Calculated properties

Crystal & Space group & Method & Result \\
\hline
tetragonal CaBeF4 & No. 88 & r2SCAN meta-GGA & unit cell volume (24 atoms) 259.4 Å³ \\
trigonal NaGaSn7 & No. 156 & r2SCAN+rVV10 & unit cell volume (9 atoms) 277.5 Å³; volume per atom 30.83 Å³ \\
orthorhombic NbCoSi & No. 62 & HSE06 hybrid DFT & unit cell volume (Z = 4) 156.0 Å³; volume per atom 13.00 Å³ \\
cubic PbF2 & No. 225 & optB88-vdW & unit cell volume (Z = 4) 214.7 Å³ \\
LaAu2Ge2 & I4/mmm & MS0 & unit cell volume 204.4 Å³; number of formula units Z 2; volume per atom 20.44 Å³ \\
orthorhombic ZrGeTe3 & No. 62 & r2SCAN+rVV10 & unit cell volume (Z = 4) 635.8 Å³; volume per atom 31.79 Å³ \\
trigonal Al7InP8 & No. 164 & MS-PBEl & unit cell volume 268.3 Å³; number of formula units Z 1; volume per atom 16.77 Å³ \\
NiSc2O4 & R-3m & r2SCAN+U & unit cell volume (hexagonal axes, Z = 3) 222.0 Å³; volume per atom 10.57 Å³ \\
Hg3HfTi2N6 & C2/m & DFT (PBEsol) & unit cell volume (24 atoms) 322.5 Å³ \\
orthorhombic CuAsSe2 & No. 62 & MACE-MPA-0+D3(BJ) (machine-learned potential) & unit cell volume 345.9 Å³; number of atoms in the cell 16; volume per atom 21.62 Å³ \\
LaCuAl2Ga & I4mm & DFT-LDA & unit cell volume 184.0 Å³; number of atoms in the cell 10 \\
In4GaAl3P8 & I-4m2 & r2SCAN meta-GGA & unit cell volume (32 atoms) 734.4 Å³; volume per atom 22.95 Å³ \\
trigonal TaTi3Bi2P2 & No. 156 & DFT (PBEsol) & unit cell volume (8 atoms) 147.4 Å³; volume per atom 18.43 Å³ \\
tetragonal Sc4TiIr5 & No. 123 & r2SCAN meta-GGA & unit cell volume (10 atoms) 162.7 Å³ \\
tetragonal TiZrO4 & No. 113 & DFT (PBE) & unit cell volume 142.4 Å³; number of formula units Z 2; volume per atom 11.87 Å³ \\
Bi3S4 & C2/m & r2SCAN+rVV10 & unit cell volume 387.5 Å³; number of atoms in the cell 14; volume per atom 27.68 Å³ \\